DFT results

Formula & Space group & Functional & Remark & Result \\
\hline
B$_{4}$HfIr$_{3}$ & P6$_{3}$/m & r²SCAN + SOC & The undoped crystal's own electrons and holes change the coefficient by 10 μV/K or more up to 10²¹ per cm³ at 300 K, up to 10²¹ at 600 K and up to 10²¹ at 900 K, and the second set's often at heavier doping and lower temperature too. Those values, of which some even have their sign reversed, hang on the overlap, and on giving electrons and holes the same relaxation time. r2SCAN can close a real gap. HSE06 gives these bands no gap & thermoelectric power of the undoped crystal at room temperature with density-of-states scattering 26 uV/K; thermoelectric power of the undoped crystal at 600 K with density-of-states scattering 32 uV/K; thermoelectric power of the undoped crystal at 900 K with density-of-states scattering 30 uV/K \\
Bi2Sn4Se7 & C2/m & HSE06 + SOC & - & thermoelectric power of the undoped crystal at room temperature with density-of-states scattering -17 uV/K; thermoelectric power of the undoped crystal at 600 K with density-of-states scattering -31 uV/K; thermoelectric power of the undoped crystal at 900 K with density-of-states scattering -36 uV/K \\
RhSiTe & P2$_{1}$/c & r²SCAN + SOC & The undoped crystal's own electrons and holes change the coefficient by 10 μV/K or more up to 10¹⁸ per cm³ at 600 K and up to 10¹⁹ at 900 K, and the second set's often at heavier doping and lower temperature too. Those values hang on the gap, and on giving electrons and holes the same relaxation time. r2SCAN usually makes a gap too narrow. HSE06 gives these bands a gap of 0.95 eV & thermoelectric power of the undoped crystal at room temperature with density-of-states scattering -637 uV/K; thermoelectric power of the undoped crystal at 600 K with density-of-states scattering -282 uV/K; thermoelectric power of the undoped crystal at 900 K with density-of-states scattering -118 uV/K \\
ε-CoSi & - & r²SCAN + SOC & The undoped crystal's own electrons and holes change the coefficient by 10 μV/K or more up to 10²¹ per cm³ at 300 K, up to 10²¹ at 600 K and up to 10²¹ at 900 K, and the second set's often at heavier doping and lower temperature too. Those values, of which some even have their sign reversed, hang on the overlap, and on giving electrons and holes the same relaxation time. HSE06 gives these bands no gap & thermoelectric power of the undoped crystal at room temperature with density-of-states scattering -84 uV/K; thermoelectric power of the undoped crystal at 600 K with density-of-states scattering -69 uV/K; thermoelectric power of the undoped crystal at 900 K with density-of-states scattering -66 uV/K \\
CaCdSn & P-62m & r²SCAN + SOC & The undoped crystal's own electrons and holes change the coefficient by 10 μV/K or more up to 10²⁰ per cm³ at 300 K, up to 10²⁰ at 600 K and up to 10²⁰ at 900 K, and the second set's often at heavier doping and lower temperature too. Those values, of which some even have their sign reversed, hang on the overlap, and on giving electrons and holes the same relaxation time. r2SCAN can close a real gap. HSE06 gives these bands no gap & thermoelectric power of the undoped crystal at room temperature with density-of-states scattering 20 uV/K; thermoelectric power of the undoped crystal at 600 K with density-of-states scattering 6 uV/K; thermoelectric power of the undoped crystal at 900 K with density-of-states scattering -1 uV/K \\
Ag2CuTaTe4 & P-42m & HSE06 + SOC & - & thermoelectric power of the undoped crystal at 900 K with density-of-states scattering 799 uV/K \\
AuBiNa$_{2}$ & Cmcm & HSE06 + SOC & - & thermoelectric power of the undoped crystal at room temperature with density-of-states scattering -155 uV/K; thermoelectric power of the undoped crystal at 600 K with density-of-states scattering -161 uV/K; thermoelectric power of the undoped crystal at 900 K with density-of-states scattering -152 uV/K \\
KTe$_{2}$Y & R-3m & HSE06 + SOC & - & thermoelectric power of the undoped crystal at 900 K with density-of-states scattering 573 uV/K \\
Ba2MgAsP & Cmc21 & r²SCAN + SOC & The undoped crystal's own electrons and holes change the coefficient by 10 μV/K or more up to 10¹⁸ per cm³ at 900 K, and the second set's often at heavier doping and lower temperature too. Those values hang on the gap, and on giving electrons and holes the same relaxation time. r2SCAN usually makes a gap too narrow. HSE06 gives these bands a gap of 1.37 eV & thermoelectric power of the undoped crystal at 600 K with density-of-states scattering -590 uV/K; thermoelectric power of the undoped crystal at 900 K with density-of-states scattering -455 uV/K \\
AgBi$_{2}$CuO$_{2}$Se$_{2}$ & P-4m2 & HSE06 + SOC & - & thermoelectric power of the undoped crystal at 600 K with density-of-states scattering -669 uV/K; thermoelectric power of the undoped crystal at 900 K with density-of-states scattering -442 uV/K \\
AuBaPSr & F-43m & r²SCAN + SOC & The undoped crystal's own electrons and holes change the coefficient by 10 μV/K or more up to 10¹⁹ per cm³ at 900 K, and the second set's often at heavier doping and lower temperature too. Those values hang on the gap, and on giving electrons and holes the same relaxation time. r2SCAN usually makes a gap too narrow. HSE06 gives these bands a gap of 0.91 eV & thermoelectric power of the undoped crystal at 600 K with density-of-states scattering -494 uV/K; thermoelectric power of the undoped crystal at 900 K with density-of-states scattering -344 uV/K \\
ordered Hg$_{0.4}$Cd$_{0.4}$Zn$_{0.2}$Te & I-4m2 & r²SCAN + SOC & The undoped crystal's own electrons and holes change the coefficient by 10 μV/K or more up to 10¹⁹ per cm³ at 600 K and up to 10¹⁹ at 900 K, and the second set's often at heavier doping and lower temperature too. Those values, of which some even have their sign reversed, hang on the gap, and on giving electrons and holes the same relaxation time. r2SCAN usually makes a gap too narrow. HSE06 gives these bands a gap of 0.60 eV & thermoelectric power of the undoped crystal at room temperature with density-of-states scattering -409 uV/K; thermoelectric power of the undoped crystal at 600 K with density-of-states scattering -194 uV/K; thermoelectric power of the undoped crystal at 900 K with density-of-states scattering -131 uV/K \\